DFT results

| compound | space group | functional | remark | energy of mixing from TaMnIrAl and TaMnIrTl in the F-43m structure [meV/atom] |
|---|---|---|---|---|
| Ta3Mn3Ir3AlTl2 | Imm2 | TM | doubtful: it includes the strain energy of another functional's geometry | 1.383 |